Computed values

Q: What does DFT-PBEsol give for VCrPt6 (P-6m2)?
A: The compression modulus is 267 GPa.

Q: What does DFT-r2SCAN give for Ba3Ag2Zn (Pnma)?
A: The average Bader volume per Ba atom is 35.6 Å³, the average Bader volume per Ag atom is 42.7 Å³ and the average Bader volume per Zn atom is 28.6 Å³.

Task: estimate the r2SCAN+rVV10 shifted to the HSE06 gap result for SrAgPaS4 (Imma).
Answer: computed offset of the absorption onset above the band gap 0.13 eV, energy at which direct absorption first reaches 10 per micrometre 2.31 eV, optical absorption coefficient for vertical transitions at a wavelength of 589 nm 5.0 per μm and ideal solar cell efficiency η (thickness L = 0.5 μm, direct absorption) 21.5 %

Q: What does OFR2 give for MoV2C2 (R-3m)?
A: The mean atomic volume is 10.7 Å³ per atom.

Task: estimate the DFT-r2SCAN result for a (10-3)-oriented NaY14Ga3S12 surface (Cm).
Answer: E_surf 0.74 J/m²

Q: What does DFT-HSE06 give for CsWSbO6 (Ima2)?
A: The computed smallest valence-to-conduction band separation at the same k-point is 4.62 eV, the computed band-gap energy (incl. SOC) is 4.35 eV and the computed smallest direct gap including spin–orbit coupling (SOC) is 4.49 eV.

Task: estimate the r2SCAN+rVV10 result for CsSrAcBr6 (P-31c).
Answer: centroid of the occupied Br 4p PDOS (E_VBM = 0) -0.69 eV

Q: What does r2SCAN+rVV10 with HSE06 band edges give for the H_{i} defect in CsNb4Br11 (Pmma) (growth conditions most conducive to defect formation)?
A: The defect formation energy at the valence band maximum (q = +1) is 1.00 eV, the defect formation energy at the valence band maximum (q = 0) is 1.18 eV and the defect formation energy at the valence band maximum (q = -1) is 2.39 eV.

Q: What does DFT-r2SCAN give for La3SbO3 (C2/m)?
A: The square root of the a-axis mean-square displacement of O at 298 K is 0.101 Å, the O rms displacement from equilibrium along b, ⟨u_b²⟩^(1/2), at 298 K is 0.090 Å and the √⟨u_c²⟩ of O at 298 K is 0.104 Å.

Q: What does DFT-r2SCAN give for Sc4O5 (I4/m)?
A: The bulk resistivity times mean free path along the axis where the product is largest is 18.7 ×10⁻¹⁶ Ω m².

Task: estimate the r2SCAN+rVV10 result for C5H3N2S2 (P2_1).
Answer: effective electron mass at 6° to the a direction 0.51 m0 and electron m* at 6° relative to the a–b plane normal 9.7 m0

Task: estimate the DFT-r2SCAN result for Ca2Rh5ZnB2 (P4/mbm).
Answer: interband contribution to ε2 at 0.5 eV 58, interband contribution to ε2 at 0.75 eV 41, interband contribution to ε2 at 1 eV 23, interband contribution to ε2 at 1.25 eV 22, interband contribution to ε2 at 1.5 eV 19 and interband contribution to ε2 at 2 eV 15